Ni2FePaO6 in R3 by r2SCAN+U -> nearest neighbours (Fe–O) 1.99 Å, nearest neighbours (Ni–O) 2.02 Å, nearest neighbours (Pa–O) 2.15 Å
K5CuPoO2 in P4/mmm by r2SCAN+rVV10 -> nearest neighbours (Cu–O) 1.78 Å, nearest neighbours (K–O) 2.68 Å, nearest neighbours (K–Po) 3.62 Å
Sr3PtCu in P21/m by r2SCAN meta-GGA -> nearest neighbours (Pt–Cu) 2.55 Å, nearest neighbours (Sr–Pt) 3.05 Å, nearest neighbours (Sr–Cu) 3.11 Å
PrZnSbO in P4/nmm by r2SCAN meta-GGA -> nearest neighbours (Pr–O) 2.39 Å, nearest neighbours (Zn–Sb) 2.71 Å
YIn2PuSe4 in P2/m by r2SCAN+rVV10 -> nearest neighbours (Y–Se) 2.87 Å, nearest neighbours (Pu–Se) 2.92 Å, nearest neighbours (In–Se) 3.23 Å
LaMgGe2 in Pnma by r2SCAN meta-GGA -> nearest neighbours (Ge–Ge) 2.59 Å, nearest neighbours (Mg–Ge) 2.70 Å, nearest neighbours (La–Ge) 3.17 Å
FeTa4Te4 in Pbam by r2SCAN+rVV10 -> nearest neighbours (Fe–Fe) 2.40 Å, nearest neighbours (Fe–Ta) 2.58 Å, nearest neighbours (Ta–Te) 2.83 Å
La2MgSb4 in P-4m2 by r2SCAN+rVV10 -> nearest neighbours (Mg–Sb) 2.85 Å, nearest neighbours (Sb–Sb) 3.06 Å, nearest neighbours (La–Sb) 3.28 Å
EuCuAs in P63/mmc by r2SCAN meta-GGA -> nearest neighbours (Cu–As) 2.42 Å, nearest neighbours (Eu–Cu) 3.19 Å
TaP4S4Cl5 in P-1 by r2SCAN+rVV10 -> nearest neighbours (P–S) 2.09 Å, nearest neighbours (Ta–Cl) 2.28 Å
YCuSnSe3 in Cmcm by r2SCAN meta-GGA -> nearest neighbours (Cu–Se) 2.44 Å, nearest neighbours (Y–Se) 2.86 Å, nearest neighbours (Sn–Se) 3.06 Å
copper germanium telluride (Cu2GeTe3) in Cc by r2SCAN+rVV10 -> nearest neighbours (Cu–Te) 2.53 Å, nearest neighbours (Ge–Te) 2.61 Å
Cs2LaPuS4 in P2/m by r2SCAN+rVV10 -> nearest neighbours (Pu–S) 2.83 Å, nearest neighbours (La–S) 2.90 Å, nearest neighbours (Cs–S) 3.48 Å
CaCdSiO4 in Pnma by r2SCAN meta-GGA -> nearest neighbours (Si–O) 1.63 Å, nearest neighbours (Cd–O) 2.28 Å, nearest neighbours (Ca–O) 2.30 Å
LaYCu2O4 in P-3m1 by r2SCAN meta-GGA -> nearest neighbours (Cu–O) 1.80 Å, nearest neighbours (Y–O) 2.33 Å, nearest neighbours (La–O) 2.40 Å
HfZrTiAg in P4mm by r2SCAN meta-GGA -> nearest neighbours (Hf–Ti) 2.95 Å, nearest neighbours (Hf–Ag) 3.00 Å, nearest neighbours (Zr–Ti) 3.03 Å
Ca5Au4Bi in P4/mmm by r2SCAN meta-GGA -> nearest neighbours (Ca–Au) 3.13 Å, nearest neighbours (Ca–Bi) 3.39 Å
Co3Ni12Al in P4/mmm by r2SCAN meta-GGA -> nearest neighbours (Ni–Ni) 2.46 Å, nearest neighbours (Co–Ni) 2.47 Å, nearest neighbours (Ni–Al) 2.47 Å
Sr3Ir3Zn in Cmcm by r2SCAN meta-GGA -> nearest neighbours (Ir–Ir) 2.49 Å, nearest neighbours (Ir–Zn) 2.62 Å, nearest neighbours (Sr–Ir) 3.03 Å
La2Au2Zn3 in C2/m by r2SCAN meta-GGA -> nearest neighbours (Zn–Zn) 2.55 Å, nearest neighbours (Au–Zn) 2.74 Å, nearest neighbours (La–Au) 3.07 Å
IrPt7 in Fm-3m by r2SCAN meta-GGA -> nearest neighbours (Ir–Pt) 2.78 Å, nearest neighbours (Pt–Pt) 2.78 Å
Au5Si in P1 by r2SCAN meta-GGA -> nearest neighbours (Au–Si) 2.41 Å
Ac2TcO6 in P21/c by r2SCAN meta-GGA -> nearest neighbours (Tc–O) 1.88 Å, nearest neighbours (Ac–O) 2.49 Å
Cs3Ca2SnCl9 in P-3m1 by r2SCAN+rVV10 -> nearest neighbours (Ca–Cl) 2.68 Å, nearest neighbours (Sn–Cl) 2.78 Å, nearest neighbours (Cs–Cl) 3.83 Å